{"formula": "ordered Mg0.5Zn0.5O", "sg": "R3m, no. 160", "xc": "r²SCAN", "ΔE_f [eV per atom]": -2.28}
{"formula": "Ni5 Pt1 Ti2", "sg": "Cmcm, no. 63", "xc": "GGA-PBE", "ΔE_f [eV per atom]": -0.57}
{"formula": "Li2 O6 Sb1 Ta1", "sg": "P2/c, no. 13", "xc": "r²SCAN", "ΔE_f [eV per atom]": -2.38}
{"formula": "La1 Li1 Mn1 Te3", "sg": "P6322, no. 182", "xc": "r²SCAN", "ΔE_f [eV per atom]": -1.20}
{"formula": "F1 Lu1 O1", "sg": "R-3m, no. 166", "xc": "r2SCAN+rVV10", "ΔE_f [eV per atom]": -4.08}
{"formula": "TiVCN", "sg": "P3m1", "xc": "r²SCAN", "ΔE_f [eV per atom]": -1.08}
{"formula": "Pd2 Se3 Te4", "sg": "P3m1, no. 156", "xc": "r2SCAN+rVV10", "ΔE_f [eV per atom]": -0.21}
{"formula": "Ca2 Li1 N2 Ni1", "sg": "Pmmm, no. 47", "xc": "r2SCAN+rVV10", "ΔE_f [eV per atom]": -0.80}
{"formula": "Cl5 H1 Rb2 V2", "sg": "Amm2, no. 38", "xc": "r2SCAN+U+rVV10", "ΔE_f [eV per atom]": -1.65}
{"formula": "Fe1 K3 O3", "sg": "C2/m, no. 12", "xc": "r2SCAN+rVV10", "ΔE_f [eV per atom]": -1.66}
{"formula": "I1 Mg2 P1", "sg": "R-3m, no. 166", "xc": "PET-OMat-S+D3(BJ) (machine-learned potential)", "ΔE_f [eV per atom]": -0.90}
{"formula": "Ge1 Hf1 O4", "sg": "P63mc, no. 186", "xc": "r²SCAN", "ΔE_f [eV per atom]": -2.59}